Computed values

compound	space group	method	result
Mn<sub>4</sub>FeNi<sub>5</sub>	P2/m	MEAM (force field)	unit cell volume (10 atoms) 116.7 Å³
ordered CoGe<sub>0.5</sub>Si<sub>0.5</sub>	Pmn2<sub>1</sub>	PBEsol	volume of the conventional unit cell (8 atoms) 96.32 Å³
LiFeN	Pmn2<sub>1</sub>	LDA	unit-cell volume 53.58 Å³; number of atoms in the cell 6
Rb2SrCd2S4	C2/m	PBEsol	volume of the conventional unit cell 501.7 Å³; number of atoms in the cell 18